| compound | symmetry | functional | saturation magnetic polarisation Js [T] | spin polarization P at the Fermi energy [%] |
|---|---|---|---|---|
| K2CrPN4 | #82 | r2SCAN | 0.10 | 100 |